According to r2SCAN, rhombohedral barium bismuthate (space group R3̄) has a cell volume V (hexagonal axes) of 497.3 Å³ and a number of formula units Z of 6.
According to r2SCAN, Lu2Pd3ZnSi4 (space group P-4m2) has a unit cell volume of 165.4 Å³, a number of formula units Z of 1 and a volume per atom of 16.54 Å³.
According to r2SCAN, Li₁₂SbAs₃ (space group Pm3̄m) has a unit cell volume of 239.3 Å³ and a number of formula units Z of 1.
At the r2SCAN level, Ba₄Pt₁₁In (space group R3̄m) shows a cell volume (hexagonal axes) of 1200 Å³ and a number of atoms in the cell of 48.